Calculated properties

## K2GeAs2 in Ibam
r2SCAN results
electronic permittivity by r2SCAN: 6.13

## PbBi2O3(TeO3) in Cmc21
r2SCAN results
electronic permittivity by r2SCAN: 5.74

## bismuth orthosilicate (Bi4Si3O12) in I-43d
r2SCAN results
electronic permittivity by r2SCAN: 3.93

## ordered Sn2.5Si0.5O6P in Iba2
r2SCAN results
electronic permittivity by r2SCAN: 3.82

## Al1 Cu1 P4 Sn2 in I-4
r2SCAN results
electronic permittivity by r2SCAN: 11.81

## Ag1 I2 Tl1 in I4/mcm
r2SCAN results
electronic permittivity by r2SCAN: 6.13

## Rb3 Se4 Ta1 in Pnma
r2SCAN results
electronic permittivity by r2SCAN: 3.82

## Hf1 S1 Se1 in R3m
r2SCAN results
electronic permittivity by r2SCAN: 9.03
experimental value: Hf1 S1 Se1 (CdI2 type, P-3m1): electronic permittivity 9.8 (in the basal plane, 298 K, infrared reflectance)